Simulation summary

## Hf3Se(110) surface (space group Cmcm, orthorhombic), 10.1 Å slab
r2SCAN meta-GGA results
average DOS within approximately ±0.2 eV of the Fermi level: 0.865 states/eV per atom